DFT results

r²SCAN gives rhombohedral BaYMg17 (space group No. 160) (remark: metallic, and in good metals electrons carry most of the heat) a B/G of 1.41, a longitudinal elastic wave velocity (vl) of 5.67 km s⁻¹, a sound velocity vT (shear mode) of 3.42 km s⁻¹, an average speed of sound of 3.78 km s⁻¹, a TD of 384 K and a theoretical minimum κL of 0.81 W/m-K.
r2SCAN+rVV10 predicts that monoclinic C4H10N4O6 (space group No. 14) has a B/G of 2.35, a longitudinal elastic wave velocity (vl) of 4.47 km s⁻¹, a sound velocity vT (shear mode) of 2.33 km s⁻¹, an average speed of sound of 2.61 km s⁻¹, a TD of 382 K and a theoretical minimum κL of 1.2 W/m-K.
r²SCAN predicts that orthorhombic MgNiIn2 (space group No. 63) (remark: metallic, and in good metals electrons carry most of the heat) has a B/G of 2.68, a longitudinal elastic wave velocity (vl) of 4.14 km s⁻¹, a sound velocity vT (shear mode) of 2.07 km s⁻¹, an average speed of sound of 2.32 km s⁻¹, a TD of 258 K and a theoretical minimum κL of 0.64 W/m-K.
r2SCAN+rVV10 gives triclinic C16H14N2O4Zn (space group No. 2) a B/G of 4.88, a longitudinal elastic wave velocity (vl) of 4.49 km s⁻¹, a sound velocity vT (shear mode) of 1.80 km s⁻¹, an average speed of sound of 2.04 km s⁻¹, a TD of 280 K and a theoretical minimum κL of 0.96 W/m-K.
r2SCAN+U gives rhombohedral CrF3 (space group No. 167) a B/G of 0.94, a longitudinal elastic wave velocity (vl) of 5.22 km s⁻¹, a sound velocity vT (shear mode) of 3.46 km s⁻¹, an average speed of sound of 3.79 km s⁻¹, a TD of 498 K and a theoretical minimum κL of 1.3 W/m-K.
r2SCAN+U predicts that triclinic NiTiO3 (space group No. 1) has a B/G of 2.22, a longitudinal elastic wave velocity (vl) of 7.93 km s⁻¹, a sound velocity vT (shear mode) of 4.21 km s⁻¹, an average speed of sound of 4.70 km s⁻¹, a TD of 647 K and a theoretical minimum κL of 1.9 W/m-K.
r2SCAN+U gives rhombohedral CaFe2Sb2(PO4)6 (space group No. 148) a B/G of 1.37, a longitudinal elastic wave velocity (vl) of 6.33 km s⁻¹, a sound velocity vT (shear mode) of 3.85 km s⁻¹, an average speed of sound of 4.25 km s⁻¹, a TD of 543 K and a theoretical minimum κL of 1.4 W/m-K.
r²SCAN predicts that orthorhombic Hf2TiNiCu2Al3 (space group No. 38) (remark: metallic, and in good metals electrons carry most of the heat) has a B/G of 1.79, a longitudinal elastic wave velocity (vl) of 5.61 km s⁻¹, a sound velocity vT (shear mode) of 3.17 km s⁻¹, an average speed of sound of 3.53 km s⁻¹, a TD of 422 K and a theoretical minimum κL of 1.1 W/m-K.
r²SCAN gives Ba2Cu2ZrS5 (space group C2/m) a B/G of 1.75, a longitudinal elastic wave velocity (vl) of 4.65 km s⁻¹, a sound velocity vT (shear mode) of 2.65 km s⁻¹, an average speed of sound of 2.95 km s⁻¹, a TD of 311 K and a theoretical minimum κL of 0.70 W/m-K.
r²SCAN predicts that CaLaPd10 (space group Pmmm) (remark: metallic, and in good metals electrons carry most of the heat) has a B/G of 2.68, a longitudinal elastic wave velocity (vl) of 4.60 km s⁻¹, a sound velocity vT (shear mode) of 2.30 km s⁻¹, an average speed of sound of 2.57 km s⁻¹, a TD of 292 K and a theoretical minimum κL of 0.74 W/m-K.
r²SCAN gives cubic BaCa3 (space group No. 225) a B/G of 1.62, a longitudinal elastic wave velocity (vl) of 3.40 km s⁻¹, a sound velocity vT (shear mode) of 1.98 km s⁻¹, an average speed of sound of 2.20 km s⁻¹, a TD of 181 K and a theoretical minimum κL of 0.31 W/m-K.
r²SCAN predicts that orthorhombic CeAuAl (space group No. 62) (remark: metallic, and in good metals electrons carry most of the heat) has a B/G of 2.50, a longitudinal elastic wave velocity (vl) of 3.61 km s⁻¹, a sound velocity vT (shear mode) of 1.85 km s⁻¹, an average speed of sound of 2.07 km s⁻¹, a TD of 218 K and a theoretical minimum κL of 0.51 W/m-K.